With DFT (PBEsol), we obtain for NaZnF3 (sodium zinc fluoride) (space group R3c, No. 161) a unit-cell volume (hexagonal axes, 30 atoms) of 361.6 Å³.
With PET-OMat-S (machine-learned potential), we obtain for Zr2CB (space group P-3m1) a unit cell volume (4 atoms) of 55.29 Å³ and a volume per atom of 13.82 Å³.
Calculations on BaWO4 (barium tungsten oxide) (space group I4_1/amd, No. 141) with PET-MAD-S 1.6 (machine-learned potential) yield a unit cell volume (Z = 4) of 462.1 Å³.
With PET-OMAD-S (machine-learned potential), we obtain for TaVS5 (space group Pm) a unit-cell volume of 146.4 Å³ and a number of formula units Z of 1.
With DFT-LDA, we obtain for GaAlO3 (gallium aluminum oxide) (space group R32, No. 155) a unit-cell volume (hexagonal axes, Z = 6) of 268.3 Å³.
Calculations on intermetallic In3Cu3Sn2 (space group Pmm2, No. 25) with MACE-MPA-0 (machine-learned potential) yield a unit cell volume (Z = 1) of 172.4 Å³.
With r2SCAN meta-GGA, we obtain for TiVAs2 (space group P-3m1) a cell volume V (4 atoms) of 69.04 Å³.
With TM, we obtain for chalcopyrite LiInS2 (space group I-42d, No. 122) a cell volume of 356.2 Å³ and a number of atoms in the cell of 16.
Calculations on AuCu3-type YPd3 with DFT-LDA yield a cell volume (4 atoms) of 64.80 Å³.
Calculations on Cs2TiCl6 (cesium titanium chloride) (space group Fm-3m, No. 225) with PET-MAD-S 1.6 (machine-learned potential) yield a unit cell volume of 1094 Å³ and a number of atoms in the cell of 36.
Calculations on Zr3W2AlC2 (zirconium tungsten aluminum carbide) (space group P3m1, No. 156) with r2SCAN meta-GGA yield a unit-cell volume of 128.0 Å³ and a number of atoms in the cell of 8.
Calculations on Cd2(NH3)F4 (space group R-3m) with r²SCAN+rVV10 yield a volume of the unit cell (hexagonal axes) of 654.0 Å³, a number of atoms in the cell of 60 and a volume per atom of 10.90 Å³.
With SevenNet-0 (machine-learned potential), we obtain for YScN2 (yttrium scandium nitride) (space group C2/m, No. 12) a cell volume (24 atoms) of 317.6 Å³.
With DFT (PBEsol), we obtain for intermetallic ScPd5Be2 (space group I4/mmm, No. 139) a conventional cell volume of 210.6 Å³ and a number of formula units Z of 2.
Calculations on Ca8InN4 (space group R-3m) with r2SCAN meta-GGA yield a cell volume (hexagonal axes) of 1017 Å³ and a number of formula units Z of 3.
Calculations on intermetallic CePdBi (space group P6_3/mmc, No. 194) with HSE06 hybrid DFT yield a cell volume V (Z = 2) of 155.4 Å³.